{"compound": "tetragonal LaPd4P2", "space_group": "P4_2/mnm", "method": "r²SCAN", "ΔHf [eV per atom]": -0.89}
{"compound": "gamma-WO3", "system": "Cu_i defect", "method": "r2SCAN with HSE06 band edges", "remark": "further charges may be stable", "ZPL energy for electron capture by the +3 charge state [eV]": 2.08, "lattice reorganization energy λ (e⁻ capture, initial q = +3) [eV]": 1.17, "luminescence band maximum for radiative capture of an electron by the defect with charge +3 [eV]": 0.91, "emission bandwidth at 300 K for electron capture by a center of charge +3 [eV]": 0.66}